Simulation summary

[r²SCAN+U] CoFeCrO₄ (space group #91): rigidity modulus = 72.6 GPa, Young's modulus E = 193 GPa, Poisson's ratio = 0.33, theoretical density = 5.17 g cm⁻³, K = 190 GPa, universal anisotropy = 0.44
[r2SCAN meta-GGA] Sr₂TcO₄ (space group #139): mean on-site interatomic force constant (IFC) for Sr = 107 N/m, mean on-site interatomic force constant (IFC) for Tc = 508 N/m, mean on-site interatomic force constant (IFC) for O = 180 N/m
[r2SCAN meta-GGA] Mg5Ga4Al4 (space group I4/m): elastic tensor component C11 = 92.1 GPa, elastic tensor component C12 = 40.7 GPa, elastic tensor component C13 = 49.7 GPa, elastic tensor component C33 = 98.2 GPa, elastic tensor component C44 = 26.7 GPa, elastic tensor component C66 = 22.3 GPa
[r²SCAN+rVV10] Sr₄SnI₄ (space group #12): Bader partial charge averaged over Sr sites = 1.44 e, Bader partial charge averaged over Sn sites = -2.38 e, Bader partial charge averaged over I sites = -0.84 e